Compound  Symmetry  Theory  Result
B2 BePd  Pm-3m  PET-OMAD-S (machine-learned potential)  conventional cell volume (Z = 1) 21.91 Å³
Cd2 Mg1 S2 Te1  P3m1  HISS  unit cell volume (Z = 1) 164.0 Å³; volume per atom 27.34 Å³
O4 Y2 Zn1  Fd-3m  r2SCAN meta-GGA  volume of the unit cell 795.1 Å³; number of atoms in the cell 56; volume per atom 14.20 Å³
InAgO  P4/mmm  WC  unit cell volume 51.45 Å³; number of formula units Z 1
Al2 Ba1 K3 Mn2 O8  P-4  r²SCAN+U  volume of the conventional unit cell 242.2 Å³; number of atoms in the cell 16
Ga3 Ni2 Y1  P6/mmm  r2SCAN meta-GGA  unit cell volume (18 atoms) 278.1 Å³; volume per atom 15.45 Å³
Ag2 Al2 Cu3  C2/m  HSE06 hybrid DFT  unit cell volume (Z = 2) 200.3 Å³
Au2 Hg1 Si1 Te4  I-42m  PET-MAD-S 1.6 (machine-learned potential)  unit cell volume (Z = 2) 495.0 Å³
Mn1 Rh5 Sc2 Ti2  R-3m  r2SCAN meta-GGA  cell volume V (hexagonal axes) 460.8 Å³; number of atoms in the cell 30
Sc2Ru2AsP  P-6  MACE-MPA-0 (machine-learned potential)  unit cell volume (18 atoms) 284.8 Å³
Ga1 Hf3 Si1 Ta1  C2  r2SCAN meta-GGA  volume of the conventional unit cell 218.9 Å³; number of atoms in the cell 12; volume per atom 18.24 Å³
Hf1 S1 Se5 Zr2  Cm  PBE+D3(BJ)  unit cell volume (18 atoms) 430.9 Å³
Mg1 S1 Se2 Zn2  I-4m2  PET-OMAD-S (machine-learned potential)  volume of the unit cell (12 atoms) 269.0 Å³
inverse trirutile Cr2MoO6  -  r²SCAN+U  unit cell volume 185.8 Å³; number of formula units Z 2
InTi2N MAX phase  -  MACE-MPA-0 (machine-learned potential)  unit-cell volume 116.9 Å³; number of atoms in the cell 8
Co3 Nb2 Pt4  C2/m  r2SCAN meta-GGA  cell volume (18 atoms) 259.6 Å³